We ran r2SCAN on ScAl2B28 [No. 1] and found that its energy above the hull (EAH) is 0.0 meV/atom, its cohesive energy per atom is 6.11 eV/atom and its theoretical density is 2.73 g/cc.
When Ca2Sc2Pb2O [No. 139] is calculated with r2SCAN, the minimum scandium–oxygen bond distance d_min is 2.24 angstrom, the minimum calcium–oxygen bond distance d_min is 2.75 angstrom and the minimum scandium–lead bond distance d_min is 3.09 angstrom.
We ran PBEsol on IrPd3In4 [No. 123] and found that its intrinsic resistivity at 300 K is 13.2 μΩ-cm.
When MgBeO2 [No. 92] is calculated with r2SCAN, the formation energy is -2.85 eV/atom.
We ran r2SCAN on Ag8InGa2 [No. 12] and found that its bulk elastic modulus is 94 GPa.
When vacancy-mediated C diffusion on the O sublattice in θ-Al2O3 (-2 charge state) is calculated with CCSD(T) embedded in RPA+ (remark: At the highest saddle the closed shell isn't the lowest electronic state; The program warned of gap_may_close; A doubles amplitude reaches 0.17, so one determinant may be a poor start; this method missed its lab check), the migration energy barrier in the [0 1 0] direction is 4.04 eV.
We ran r2SCAN on TlMnAuS2 [Cmme] and found that its mh* along a is 0.51 m0, its hole effective mass along the c axis is 1.1 m0 and its b-axis hole effective mass is 2.3 m0.
We ran r²SCAN+rVV10 shifted to the HSE06 gap on Rb2Pt3Te4 [No. 69] and found that its refractive index in the long-wavelength limit is 3.00, its high-frequency dielectric constant ε∞ is 9.02, its real refractive index (589 nm) is 4.05, its long-wavelength Δn is 0.146, its birefringence (λ = 589 nm) is 0.842 and its direct absorption onset at α = 1 μm⁻¹ is 1.63 eV.
We ran r2SCAN on Sc2Ni9Al [No. 123] and found that its C_abs/V of a small sphere in water (400–700 nm) is 13 μm²/μm³ and its C_abs/V of a small sphere in water (700–1350 nm) is 3.4 μm²/μm³.
When SrCdSb [No. 12] is calculated with r²SCAN+rVV10, the formation energy is -0.81 eV/atom.
We ran r²SCAN+SOC on mobile holes (h⁺) in sodalite-type Sr4Al6O12Te (remark: The holes are so heavy that they may hop rather than move in bands, which the calculation assumes) and found that its thermopower at room temperature for a doping level of 1e+18 cm⁻³ is 762 μV/K, its thermopower at room temperature for a doping level of 1e+19 cm⁻³ is 564 μV/K, its thermopower at room temperature for a doping level of 1e+20 cm⁻³ is 365 μV/K and its thermopower at room temperature for a doping level of 1e+21 cm⁻³ is 161 μV/K.
When KSmTe2 [R-3m] is calculated with r²SCAN+rVV10, the electron effective mass mn* (density of states) is 1.3 m0, the Nc at room temperature is 3.7e+19 per cm³, the energy difference between the first and second conduction bands is 2.03 eV, the effective mass of holes is 0.52 m0, the hole density-of-states effective mass is 1.0 m0 and the valence band effective density of states Nv at room temperature is 2.5e+19 per cm³.
We ran r2SCAN on a-W80N20 (at.%) (remark: a learned potential made the glass) and found that its Kubo–Greenwood electrical resistivity at room temperature is 170 μΩ-cm.
We ran r²SCAN+SOC on holes in RhSn [P213] (remark: The undoped crystal's own electrons and holes change the coefficient by 10 μV/K or more up to 10²¹ per cm³ at 300 K, up to 10²¹ at 600 K and up to 10²¹ at 900 K, and the second set's often at heavier doping and lower temperature too. Those values hang on the overlap, and on giving electrons and holes the same relaxation time. HSE06 gives these bands no gap) and found that its highest power factor normalised by the relaxation time at room temperature is 7.0 ×10¹⁰ W/(m K² s), its highest power factor normalised by the relaxation time at 600 K is 20 ×10¹⁰ W/(m K² s) and its highest power factor normalised by the relaxation time at 900 K is 22 ×10¹⁰ W/(m K² s).
When C5H8F4N2O [C2/c] is calculated with r²SCAN+rVV10, the hole band mass in a direction inclined at 4° to [001] is 15 m0, the b-axis hole effective mass is 15 m0 and the m* of holes at 4° from the normal to (100) is 18 m0.
When Mg5CdS6 [No. 12] is calculated with r²SCAN+SOC, the r2SCAN-calculated gap including spin-orbit effects is 2.65 eV.
When Zn8FeGa3O9N3 [No. 1] is calculated with r2SCAN, the E_hull (compound itself excluded from the hull) is 46 meV/atom and the electronic density of states at the Fermi level N(EF) is 0.07 per eV per atom.
When BaNb(PO4)2 [C2/m] is calculated with r2SCAN, the TN is 4.6 K, the molecular-field ordering temperature is 43 K, the asymptotic Curie temperature is -42 K, the magnon energy bandwidth is 22 meV and the max. magnon speed is 18 km/s.
When CuInSn [No. 131] is calculated with PBEsol, the density of electronic states g(E) within roughly 0.4 eV on either side of the Fermi level is 0.337 states/eV per atom.
We ran r²SCAN+rVV10 on C8H12Br2O4 [No. 14] and found that its formation energy is -0.39 eV/atom.
We ran r²SCAN+rVV10 on CaMgBi2 [No. 129] and found that its shear modulus is 24.1 GPa, its Young's modulus is 59.4 GPa, its ν is 0.23, its theoretical density is 6.81 g/cc, its hydrostatic bulk modulus is 35.9 GPa and its AU is 0.38.
When a Co-for-Sn substitution in alpha-PbO2-type SnO2 is calculated with r²SCAN with HSE06 band edges (remark: further charges may be stable), the zero-phonon energy for electron capture at a centre of charge +1 is 1.85 eV, the lattice reorganization energy λ (e⁻ capture, initial q = +1) is 0.56 eV, the mean phonon energy of the q → q − 1 electron-capture transition with q = +1 is 64 meV, the lower-bound Huang-Rhys factor for capture of an electron by the defect with charge +1 is 8.7, the classical electron capture barrier for charge state +1 is 0.75 eV and the photoluminescence peak energy for radiative recombination of a conduction-band electron with the defect in charge state +1 is 1.29 eV.
We ran r2SCAN on Ca2ZnAl7 [No. 99] and found that its zinc 3d occupation number per atom is 9.9, its occupied Zn 3d band center relative to the Fermi level is -7.96 eV, its aluminum 3p occupation number per atom is 2.5 and its occupied Al 3p band center relative to the Fermi level is -3.37 eV.
We ran PBEsol on Ga3B2SbN3As3 [No. 157] (at 3 GPa) and found that its density of electronic states g(E) within roughly 0.4 eV on either side of the Fermi level is 0.200 states/eV per atom.